According to PBEsol, CdTe (space group Cmc2_1, no. 36) has a volume of the conventional unit cell (8 atoms) of 273.9 Å³ and a volume per atom of 34.24 Å³. According to r2SCAN, MgLiNaTe2 (space group Cm, no. 8) has a unit cell volume (10 atoms) of 281.9 Å³. According to r2SCAN+U, In4Fe3MnO12 (space group P-6m2, no. 187) has a cell volume V (Z = 1) of 235.4 Å³. At the PBEsol level, B2 MnNi (space group Pm-3m, no. 221) shows a unit cell volume of 23.75 Å³, a number of formula units Z of 1 and a volume per atom of 11.87 Å³. According to r2SCAN, Cs2Se6O12(SeO4) (space group P3) has a unit cell volume of 558.8 Å³ and a number of atoms in the cell of 25. According to r2SCAN+rVV10, In2TeS2 (space group Cm, no. 8) has a unit-cell volume of 253.0 Å³ and a number of formula units Z of 2. At the r2SCAN+D3(BJ) level, WS3 (space group P4/ncc, no. 130) shows a unit-cell volume of 382.7 Å³ and a number of atoms in the cell of 16. At the r2SCAN+rVV10 level, Bi2LaCa2OSe5 (space group P3m1, no. 156) shows a cell volume (11 atoms) of 288.2 Å³. According to r2SCAN, Sc3Pd2In3 (space group P-62m) has a volume of the unit cell of 162.4 Å³, a number of atoms in the cell of 8 and a volume per atom of 20.30 Å³. According to PET-MAD-S 1.6 (machine-learned potential), Pb2ZnSSe2 (space group Imm2) has a volume of the conventional unit cell (12 atoms) of 298.0 Å³. According to PBEsol, Cd5S3SeTe (space group R3m) has a unit cell volume (hexagonal axes) of 649.4 Å³ and a number of formula units Z of 3. According to r2SCAN+U+rVV10, MoTlKCl6 (space group P-31c, no. 163) has a unit cell volume (Z = 2) of 549.2 Å³ and a volume per atom of 30.51 Å³. According to PBEsol+U, MnPbZn2O6 (space group R3, no. 146) has a unit cell volume (hexagonal axes) of 328.5 Å³ and a number of formula units Z of 3. At the BEEF-vdW level, Bi2O2S (space group Pnnm, no. 58) shows a unit cell volume of 190.4 Å³ and a number of atoms in the cell of 10. At the r2SCAN level, L12 FeNi3 shows a cell volume of 43.39 Å³, a number of atoms in the cell of 4 and a volume per atom of 10.85 Å³. According to r2SCAN, Sr4PdZn3 (space group Pmm2) has a cell volume V (8 atoms) of 242.5 Å³ and a volume per atom of 30.31 Å³. At the MACE-MPA-0 (machine-learned potential) level, SiGe5 (space group P2_1/m, no. 11) shows a unit cell volume of 273.1 Å³ and a number of atoms in the cell of 12. At the r2SCAN level, Y3AgC (space group Pm-3m) shows a cell volume V (Z = 1) of 117.4 Å³. According to vdW-DF3-opt2, C15 Co2Nb (space group Fd-3m, no. 227) has a unit-cell volume of 298.3 Å³, a number of atoms in the cell of 24 and a volume per atom of 12.43 Å³. At the r2SCAN+rVV10 level, orthorhombic SnSe (space group Pnma, no. 62) shows a unit cell volume (8 atoms) of 215.4 Å³. According to PBEsol, Be4CdZn2STe6 (space group Cm, no. 8) has a conventional cell volume (Z = 2) of 667.4 Å³. At the SevenNet-0 (machine-learned potential) level, cinnabar HgTe shows a volume of the unit cell (Z = 3) of 198.9 Å³. At the PET-MAD-S 1.6 (machine-learned potential) level, Na6Si2O7 (space group P2/c, no. 13) shows a unit cell volume of 389.6 Å³, a number of atoms in the cell of 30 and a volume per atom of 12.99 Å³. At the r2SCAN level, Ti5ON4 (space group R-3m) shows a unit cell volume (hexagonal axes) of 286.5 Å³ and a number of atoms in the cell of 30.